| formula | symmetry | system | theory | remark | result |
|---|---|---|---|---|---|
| AlAu<sub>6</sub>Pd<sub>2</sub> | - | (100) surface slab, slab thickness of about 14 Å, surface indexed in the ordered cell | r2SCAN meta-GGA | - | near-Fermi-level density of states (DOS, window half-width ≈ 0.2 eV) 0.316 states/eV per atom |
| Al<sub>2</sub>CdMn | I4/mmm, #139 | - | HSE12s | not the ground state | near-Fermi-level density of states (DOS, window half-width ≈ 0.2 eV) 0.382 states/eV per atom; spin polarization near the Fermi level -20.10 %; maximum local spin moment 4.552 Bohr magnetons |
| AgPd<sub>4</sub>Y | F-43m, #216 | - | DFT-LDA | - | near-Fermi-level density of states (DOS, window half-width ≈ 0.2 eV) 0.758 states/eV per atom |
| Al<sub>2</sub>La<sub>2</sub>Y | Cmmm, #65 | - | mBEEF | - | near-Fermi-level density of states (DOS, window half-width ≈ 0.2 eV) 1.210 states/eV per atom |
| Ag<sub>4</sub>GaGePt<sub>2</sub> | P-6m2, #187 | cell parameters taken from Mg<sub>4</sub>Pt<sub>2</sub>GaGe | WC | - | near-Fermi-level density of states (DOS, window half-width ≈ 0.2 eV) 0.417 states/eV per atom |
| Cd<sub>2</sub>Ru | P4/mmm, #123 | - | rSCAN | doubtful: the cells may be in different spin or electronic states, so their differences needn't come from the stated change | near-Fermi-level density of states (DOS, window half-width ≈ 0.2 eV) 0.571 states/eV per atom; average v<sub>F</sub> 5.129 10⁵ m/s |
| GaIn<sub>3</sub>PSb<sub>3</sub> | R3m, #160 | under 0.5 GPa pressure | HSE06 hybrid DFT | - | near-Fermi-level density of states (DOS, window half-width ≈ 0.2 eV) 0.022 states/eV per atom |
| Au | R-3m | - | rSCAN | - | near-Fermi-level density of states (DOS, window half-width ≈ 0.2 eV) 0.278 states/eV per atom; average v<sub>F</sub> 13.65 10⁵ m/s |
| FrPtF6 | R-3m | +1% biaxial strain in the (0001) plane | DFT (PBEsol) | - | near-Fermi-level density of states (DOS, window half-width ≈ 0.2 eV) 1.685 states/eV per atom; E<sub>strained</sub> − E<sub>unstrained</sub> 0.324 meV/atom; mean in-plane stress (negative in compression) 0.129 GPa |
| BaZn | Cmcm, #63 | - | optB88-vdW | - | near-Fermi-level density of states (DOS, window half-width ≈ 0.2 eV) 0.904 states/eV per atom; average v<sub>F</sub> 2.898 10⁵ m/s |
| AuTiZn<sub>2</sub> | F-43m, #216 | (110) surface plane, 6.6 Å thin film | BEEF-vdW | - | near-Fermi-level density of states (DOS, window half-width ≈ 0.2 eV) 0.795 states/eV per atom |
| K2Sc2Bi2S | I4/mmm | - | r2SCAN meta-GGA | - | near-Fermi-level density of states (DOS, window half-width ≈ 0.2 eV) 0.184 states/eV per atom |
| Nb<sub>6</sub>Ta | I4/mmm, #139 | - | r2SCAN+SOC | - | near-Fermi-level density of states (DOS, window half-width ≈ 0.2 eV) 1.475 states/eV per atom |
| Hf2In5 | - | (100) film, about 10 Å thick, with Zn for the outermost In | HSE12 | - | near-Fermi-level density of states (DOS, window half-width ≈ 0.2 eV) 0.607 states/eV per atom |
| As<sub>2</sub>CaGe<sub>2</sub> | R-3m, #166 | - | HSE06 hybrid DFT | - | near-Fermi-level density of states (DOS, window half-width ≈ 0.2 eV) 0.035 states/eV per atom |
| Ga<sub>2</sub>MgZr | P4/mmm, #123 | - | LAK | - | near-Fermi-level density of states (DOS, window half-width ≈ 0.2 eV) 0.276 states/eV per atom; average v<sub>F</sub> 7.900 10⁵ m/s |
| SnV | P6/mmm, #191 | - | vdW-DF | - | near-Fermi-level density of states (DOS, window half-width ≈ 0.2 eV) 0.834 states/eV per atom |
| tetragonal yttrium dicarbide | I4/mmm, #139 | biaxially strained by -2% in the (001) plane | HISS | - | near-Fermi-level density of states (DOS, window half-width ≈ 0.2 eV) 0.210 states/eV per atom; average v<sub>F</sub> 11.03 10⁵ m/s; E<sub>strained</sub> − E<sub>unstrained</sub> 9.912 meV/atom; mean in-plane stress (negative in compression) -6.066 GPa |
| SrLaRu2Ge2 | P4mm | - | AM05 | - | near-Fermi-level density of states (DOS, window half-width ≈ 0.2 eV) 0.739 states/eV per atom |
| ordered Zr<sub>2.5</sub>Ti<sub>0.5</sub>Sn | I4/mmm, #139 | shear strain of +4.5% between the [001] and [110] directions | AM05 | - | near-Fermi-level density of states (DOS, window half-width ≈ 0.2 eV) 1.230 states/eV per atom; E<sub>strained</sub> − E<sub>unstrained</sub> 9.946 meV/atom; shearing stress (τ) 3.375 GPa |
| La2Cr2C3 | C2/m | - | SCAN | - | near-Fermi-level density of states (DOS, window half-width ≈ 0.2 eV) 0.622 states/eV per atom |
| GeSb<sub>3</sub>Zn<sub>4</sub> | Pm-3m, #221 | - | DFT (PBEsol) | doubtful | near-Fermi-level density of states (DOS, window half-width ≈ 0.2 eV) 0.443 states/eV per atom |
| IrRuW<sub>2</sub> | Cmmm, #65 | - | BEEF-vdW | - | near-Fermi-level density of states (DOS, window half-width ≈ 0.2 eV) 0.766 states/eV per atom; Drude ħω_p (rms average over x, y and z) 7.732 eV; direction-averaged ρλ 5.790 10⁻¹⁶ Ω m² |
| RuSi<sub>2</sub>V<sub>5</sub> | P-4m2, #115 | cell parameters taken from V<sub>5</sub>RuGe<sub>2</sub> | BEEF-vdW | - | near-Fermi-level density of states (DOS, window half-width ≈ 0.2 eV) 0.571 states/eV per atom |
| Ir<sub>2</sub>Si | I4/mmm, #139 | cell parameters taken from Pt<sub>2</sub>Si | DFT-LDA | - | near-Fermi-level density of states (DOS, window half-width ≈ 0.2 eV) 0.855 states/eV per atom; average v<sub>F</sub> 6.342 10⁵ m/s |
| N<sub>4</sub>RuTi<sub>2</sub>Zr | P-6m2, #187 | under 6 GPa pressure | DFT (PBEsol) | - | near-Fermi-level density of states (DOS, window half-width ≈ 0.2 eV) 0.637 states/eV per atom |
| CaCu4P2 | R-3m | +1% biaxial strain in the (0001) plane | r2SCAN meta-GGA | - | near-Fermi-level density of states (DOS, window half-width ≈ 0.2 eV) 0.169 states/eV per atom; E<sub>strained</sub> − E<sub>unstrained</sub> 2.205 meV/atom; mean in-plane stress (negative in compression) 2.383 GPa |
| Co<sub>6</sub>NiPt | C2/m, #12 | uniaxial strain ∥ [100]: -1.2% | DFT (PBEsol) | - | near-Fermi-level density of states (DOS, window half-width ≈ 0.2 eV) 1.035 states/eV per atom; spin polarization near the Fermi level -68.55 %; maximum local spin moment 1.735 Bohr magnetons; E<sub>strained</sub> − E<sub>unstrained</sub> 1.209 meV/atom; longitudinal stress in uniaxial tension (+) or compression (−) -3.211 GPa |
| VW<sub>3</sub> | Cmcm, #63 | cell parameters taken from Nb<sub>3</sub>V | vdW-DF-C09 | - | near-Fermi-level density of states (DOS, window half-width ≈ 0.2 eV) 0.430 states/eV per atom |
| CdPd | Pm-3m, #221 | - | HSEsol | - | near-Fermi-level density of states (DOS, window half-width ≈ 0.2 eV) 0.336 states/eV per atom |
| CGaTi<sub>3</sub> | Pm-3m, #221 | biaxially strained by -3% in the (001) plane | r2SCAN-L | - | near-Fermi-level density of states (DOS, window half-width ≈ 0.2 eV) 0.653 states/eV per atom; E<sub>strained</sub> − E<sub>unstrained</sub> 33.41 meV/atom; mean in-plane stress (negative in compression) -13.13 GPa |
| Nb5In | P4/mmm | +2.4% biaxial strain in the (001) plane | TM | - | near-Fermi-level density of states (DOS, window half-width ≈ 0.2 eV) 0.758 states/eV per atom; E<sub>strained</sub> − E<sub>unstrained</sub> 15.70 meV/atom; mean in-plane stress (negative in compression) 6.154 GPa |